crystal  symmetry  functional  result
Cs₂Zn₃RhF₁₂  R3̄m, no. 166  DFT (r2SCAN)  unit-cell volume (hexagonal axes, 54 atoms) 864.0 Å³
Sr₂SCl₂  C2/m, no. 12  PET-OMat-S+D3(BJ) (machine-learned potential)  unit-cell volume (10 atoms) 293.3 Å³
SnPbGe₂Se₄  Pm, no. 6  rVV10  unit-cell volume 217.5 Å³; number of formula units Z 1
WFe₄Al₃  Im3̄m, no. 229  DFT (r2SCAN)  unit-cell volume 189.1 Å³; number of formula units Z 2
IrMoO4  P-421m  DFT-PBE  unit-cell volume (Z = 2) 134.6 Å³; volume per atom 11.22 Å³
PtCu₂Al₄  Cmmm, no. 65  r2SCAN+SOC  unit-cell volume (Z = 2) 203.4 Å³; volume per atom 14.53 Å³
Si2TeS  P1  r2SCAN+rVV10  unit-cell volume 416.8 Å³; number of formula units Z 4
α-molybdenum ditelluride  -  vdW-DF-cx  unit-cell volume 150.8 Å³; number of atoms in the cell 6